Simulation summary

When Sr3Ni2Ga3 in Cmcm is calculated with r²SCAN, the states at the Fermi level is 0.51 per eV per atom.

We ran r²SCAN on one-dimensional long-period superstructure PdCu3 in P4/mmm, tetragonal and found that its states at the Fermi level is 0.26 per eV per atom.

When TlAg2F6 in P2_1/c, monoclinic is calculated with r²SCAN, the states at the Fermi level is 0.23 per eV per atom.

We ran r²SCAN+rVV10 on La2MgCBi in P4/mmm and found that its states at the Fermi level is 0.37 per eV per atom.